Simulation summary

r²SCAN predicts that Ba4Th3PuN8 [R-3m, no. 166] has a sizes of spin moments (with spin-orbit coupling, Pu) of 3.55 μB and a net spin moment (with spin-orbit coupling) of 3.83 μB per formula unit. r²SCAN+U+rVV10 predicts that TlCrBr<sub>3</sub> [Pm-3m] has a formation energy of -0.93 eV per atom. r²SCAN gives VIrSi [P-6m2] a formation energy of -0.66 eV per atom. r²SCAN gives Co<sub>2</sub>Pt<sub>3</sub>Zn [P4/mmm] a nearest neighbours (Co–Pt) of 2.64 Å and a nearest neighbours (Pt–Zn) of 2.68 Å.